According to r²SCAN, CeMnAl₂ intermetallic (#63) has an atomic volume of 18.2 Å3/atom. According to r²SCAN, a (110)-oriented surface of CsLiCdP₂O₇ (#26) (terminated by 2 Cs over O) has an energy of occupied surface states above the valence band maximum of 0.43 eV, an energy separation of unfilled surface states below the conduction-band bottom of 0.31 eV and a scalar surface stress ½ Tr f (positive if tensile) of -0.1 N/m.